r2SCAN, against HSE06's band edges predicts that Si-site In in tetragonal CdZnSi$_2$P$_4$ [I$\bar{4}$] has an acceptor ionization energy of 0.23 eV and an energy separation between the deepest defect level and the nearest band edge of 0.23 eV.